Computed values

ordered In0.2Ga0.2Al0.6Sb [Imm2] | DFT (LDA) | unit-cell volume 584.2 Å³ | number of atoms in the cell 20
Fe9Pt2Ge [Cmmm] | PET-OMat-S (machine-learned potential) | unit-cell volume 304.9 Å³ | number of formula units Z 2
cubic perovskite strontium chromite [Pm-3m] | r2SCAN+rVV10 | unit-cell volume 55.40 Å³ | number of atoms in the cell 5
W2RhAl5 [P4/mmm] | PET-OMat-S (machine-learned potential) | unit-cell volume 121.0 Å³ | number of atoms in the cell 8 | volume per atom 15.13 Å³
CdPbCl6 [R-3] | DFT-HSE06 | unit-cell volume (hexagonal axes, Z = 3) 641.2 Å³
pyrite-type SnN2 | WC | unit-cell volume 131.5 Å³ | number of formula units Z 4
Zr2TiC3 [P-3m1] | DFT-PBEsol | unit-cell volume (6 atoms) 70.78 Å³ | volume per atom 11.80 Å³
D023 zirconium trialuminide [I4/mmm] | r2SCAN+rVV10 | unit-cell volume 274.0 Å³ | number of atoms in the cell 16
BaTi2P2 [I4/mmm] | DFT-r2SCAN | unit-cell volume (10 atoms) 221.8 Å³
In3GaSe4 [R3m] | HSE06+D3 | unit-cell volume (hexagonal axes) 689.6 Å³ | number of formula units Z 3
K2OsO2BrCl3 [Fmm2] | MACE-MPA-0+D3(BJ) (machine-learned potential) | unit-cell volume (36 atoms) 934.3 Å³
stannite Cu2CdGeSe4 [I-42m] | DFT-r2SCAN | unit-cell volume (16 atoms) 369.9 Å³